Q: What does DFT (r2SCAN) give for Co₃Au₃Ag₂ (Pm)?
A: The net magnetic moment μ is 0.00 μ_B/atom.

Q: What does hybrid DFT (HSE06) give for the U₃O₈ (1 0 0) surface (Cmmm) (3.5 Å thick layer)?
A: The net magnetic moment μ is 0.18 μ_B/atom.

Q: What does HSE06+D3 give for Cs₄Na₃CaSbTe₃ (C2/m)?
A: The net magnetic moment μ is 0.00 μ_B/atom.

Task: estimate the DFT (r2SCAN) result for MnFe₃SiTe₂Cl₂ (P3m1) (remark: the magnetic order is undecided).
Answer: net magnetic moment μ 0.20 μ_B/atom

Task: estimate the DFT (r2SCAN) result for Ti₄C₃N (C2/m).
Answer: net magnetic moment μ 0.00 μ_B/atom

Q: What does DFT-PBEsol give for Mn₆S₃SeTe₂ (Cm)?
A: The net magnetic moment μ is 2.43 μ_B/atom.

Task: estimate the hybrid DFT (HSE06) result for ordered Mo₀.₅W₀.₅Ni₄ (P2/m) (remark: doubtful: the cell isn't fully relaxed).
Answer: net magnetic moment μ 0.66 μ_B/atom

Q: What does r²SCAN+U give for Cs₂Cu₃NiF₁₀ (P-1)?
A: The net magnetic moment μ is 0.06 μ_B/atom.

Q: What does r²SCAN+rVV10 give for HgS₂ (P-42₁m)?
A: The net magnetic moment μ is 0.00 μ_B/atom.

Q: What does DFT (r2SCAN) give for In₃WO₆ (Amm2)?
A: The net magnetic moment μ is 0.00 μ_B/atom.

Q: What does vdW-DF-cx give for HfVS₂Se₂ (C2/m)?
A: The net magnetic moment μ is 0.17 μ_B/atom.

Q: What does DFT (r2SCAN) give for Cr₂FeC₂ (Cmcm)?
A: The net magnetic moment μ is 0.00 μ_B/atom.

Task: estimate the DFT (r2SCAN) result for MoRe3C2 (P-6m2).
Answer: net magnetic moment μ 0.00 μ_B/atom

Q: What does r²SCAN+rVV10 give for LiCa2YMg2S6 (C2/m)?
A: The net magnetic moment μ is 0.00 μ_B/atom.

Task: estimate the r²SCAN+U result for ordered Hf₀.₅Ti₀.₅O₂ (P2/c).
Answer: net magnetic moment μ 0.00 μ_B/atom

Task: estimate the r²SCAN+rVV10 result for BaCa₂(AsO₄)₂ (C2/c).
Answer: net magnetic moment μ 0.00 μ_B/atom

Q: What does DFT (r2SCAN) give for KNaNpO₃ (C2/m) (remark: the magnetic order is undecided)?
A: The net magnetic moment μ is 0.50 μ_B/atom.

Q: What does r²SCAN+U+rVV10 give for Cs₂CaMnCl₆ (Fm-3m)?
A: The net magnetic moment μ is 0.00 μ_B/atom.

Task: estimate the DFT-PBE result for BaMn₂As₂ (I4/mmm) (remark: in its own antiferromagnetic order).
Answer: net magnetic moment μ 0.00 μ_B/atom

Q: What does r²SCAN+rVV10 give for CaBi3O6 (R-3)?
A: The net magnetic moment μ is 0.00 μ_B/atom.

Task: estimate the DFT (r2SCAN) result for Ba₂NpO₂N₂ (I4/mmm).
Answer: net magnetic moment μ 0.00 μ_B/atom

Task: estimate the BEEF-vdW result for Ti₃Co₃RuAl (C222₁).
Answer: net magnetic moment μ 0.24 μ_B/atom

Task: estimate the DFT (r2SCAN) result for V₂OsC (P6₃/mmc).
Answer: net magnetic moment μ 0.00 μ_B/atom

Task: estimate the r²SCAN+U+rVV10 result for Ca₃Fe₂O₅Cl₂ (I4/mmm).
Answer: net magnetic moment μ 0.00 μ_B/atom

Q: What does DFT (r2SCAN) give for K₂Cu₂ThS₄ (C2/m)?
A: The net magnetic moment μ is 0.00 μ_B/atom.

Task: estimate the DFT-PBEsol result for Eu₂H₃Cl (P-3m1).
Answer: net magnetic moment μ 2.33 μ_B/atom

Q: What does DFT (r2SCAN) give for MnFe₅Co₆ (Immm)?
A: The net magnetic moment μ is 2.39 μ_B/atom.

Task: estimate the r²SCAN+rVV10 result for YSCl (Pmmn).
Answer: net magnetic moment μ 0.00 μ_B/atom

Task: estimate the r²SCAN+rVV10 result for Mg₂CoZn₂Cd (C2/m).
Answer: net magnetic moment μ 0.22 μ_B/atom

Task: estimate the DFT (r2SCAN) result for Yb₂CoIr₃ (R-3m).
Answer: net magnetic moment μ 0.41 μ_B/atom

Task: estimate the DFT (r2SCAN) result for Mn₂Ni₉Zn (P4/mmm).
Answer: net magnetic moment μ 1.00 μ_B/atom

Task: estimate the DFT (LDA) result for body-centered cubic Ni.
Answer: net magnetic moment μ 0.43 μ_B/atom
In experiments on Ni (bcc, Im-3m), the saturation moment per atom is 0.52 μB (film under 3.5 nm thick on GaAs(001)).